First-principles data

formula  symmetry  theory  remark  total spin moment [μB/formula unit]
cubic perovskite GaLaO3  -  DFT-r2SCAN  -  0.00
SiTeS  P21/c  r²SCANh  -  0.00
IrMn3H  P-4m2  DFT-r2SCAN  -  0.00
Cd4RbAs3  R-3m  DFT-r2SCAN  -  0.00
Co4P6N12O  I-43m  DFT-HSE06  not the ground state  12.00
Pd6FeHf  P4/mmm  r²SCAN+rVV10  -  4.55
MgCuAgGeTe4  I-4  DFT-r2SCAN  -  0.00
Cd2NF  I41/amd  HSE06+D3  -  0.00